- hcp Os, under 6 GPa: DFT-PBEsol entropy at 298.15 K 31.05 J/(mol K); vs experiment: Os (hcp, P63/mmc) at ambient pressure: standard entropy = 32.6 J/(mol K) (298 K)
- IrO2 (P42/mnm), at 9 GPa: DFT-PBEsol minimum optical phonon frequency ω_min at the Γ point (imaginary modes negative) 150.6 1/cm, average linear CTE at 300 K 1.867 ppm/°C, mode-averaged Grüneisen parameter at T = 300 K 0.681, heat capacity C_p at 300 K 51.33 J/(mol K), entropy at 298.15 K 48.36 J/(mol K); vs experiment: IrO2 (P42/mnm) at ambient pressure: linear thermal expansion coefficient = 3.8 10⁻⁶/K (in the basal plane, 300 K), heat capacity = 57.3 J/(mol K) (298 K); IrO2 (tetragonal, P42/mnm) at ambient pressure: standard entropy = 51 J/(mol K) (298 K)
- Sr2Si (Pnma): PET-OMAD-S (machine-learned potential) minimum optical phonon frequency ω_min at the Γ point (imaginary modes negative) 64.54 1/cm, average linear CTE at 300 K 16.13 ppm/°C, mode-averaged Grüneisen parameter at T = 300 K 1.111, heat capacity C_p at 300 K 73.20 J/(mol K), entropy at 298.15 K 120.00 J/(mol K)
- rock-salt LaTe: PET-OMAD-S (machine-learned potential) average linear CTE at 300 K 7.238 ppm/°C, mode-averaged Grüneisen parameter at T = 300 K 1.363, heat capacity C_p at 300 K 49.40 J/(mol K), entropy at 298.15 K 97.18 J/(mol K); vs experiment: linear thermal expansion coefficient = 18 10⁻⁶/K (293 to 573 K, X-ray)
- AgRbSe (No. 194), element: Ag: PBEsol, harmonic PBEsol first phonon gap edge ratio (upper/lower, 1 if gapless) 1.36, harmonic ZPVE at the GGA-PBEsol level 17.2 meV/atom, vibrational entropy at 298 K (PBEsol) 144.6 J/(mol K), mean vibration frequency ⟨ω⟩ of silver atoms with the PBEsol functional 87 1/cm, average force constant of the Ag atoms from DFT-PBEsol 59 N/m, Ag RMS thermal displacement per Cartesian direction at 0 K from PBEsol 0.0476 Å
- hexagonal close-packed Mg: PET-OMAD-S (machine-learned potential) minimum optical phonon frequency ω_min at the Γ point (imaginary modes negative) 127.1 1/cm, average linear CTE at 300 K 27.09 ppm/°C, linear thermal expansion coefficient perpendicular to the c axis at 300 K 27.73 ppm/°C, c-axis coefficient of thermal expansion (CTE) at 300 K 25.80 ppm/°C, mode-averaged Grüneisen parameter at T = 300 K 1.657, heat capacity C_p at 300 K 24.44 J/(mol K); vs experiment: linear thermal expansion coefficient = 25 10⁻⁶/K (hcp, 298 K), linear thermal expansion coefficient = 26.1 10⁻⁶/K (hcp, single crystal, in the basal plane, 293 to 373 K, direct dilatometry), linear thermal expansion coefficient = 27 10⁻⁶/K (hcp, along c, 288 to 308 K), Grüneisen parameter = 1.46 (at normal volume (V/V0 = 1)), heat capacity = 24.9 J/(mol K) (293 to 324 K, mean over temperature range)
- B2 GaCo (No. 221): DFT-PBEsol average linear CTE at 300 K 11.59 ppm/°C, mode-averaged Grüneisen parameter at T = 300 K 2.079, heat capacity C_p at 300 K 47.98 J/(mol K), entropy at 298.15 K 57.92 J/(mol K)
- wurtzite AlP (P63mc): PET-OMAD-S (machine-learned potential) average linear CTE at 300 K 2.689 ppm/°C, mode-averaged Grüneisen parameter at T = 300 K 0.395, heat capacity C_p at 300 K 41.52 J/(mol K), entropy at 298.15 K 43.74 J/(mol K); vs experiment: AlP (F-43m): standard entropy = 11.3 cal/(mol K) (298 K); AlP (zinc blende, F-43m): linear thermal expansion coefficient = 4.5 10⁻⁶/K; AlP (zincblende, F-43m): heat capacity = 42 J/(mol K) (298.15 K)